First-principles data

| crystal | space group | functional | first-order pressure coefficient of the electronic gap [meV/GPa] | computed slope of Eg versus the natural logarithm of volume [eV] | computed slope of the minimum direct gap vs. ln(V/V0) [eV] | bulk modulus [GPa] |
|---|---|---|---|---|---|---|
| triclinic C8H15NO2 | P-1 | r²SCAN+rVV10 | -7.3 | 0.12 | 0.12 | 16.2 |